First-principles data

Formula; Space group; Functional; Remark; Frequency-doubling coefficient d31 [pm/V]; Frequency-doubling coefficient d33 [pm/V]
Bi1 Cu2 La1 O2 S2; P4mm, No. 99; DFT (r2SCAN); signs depend on the cell's orientation; 75.2; -47.3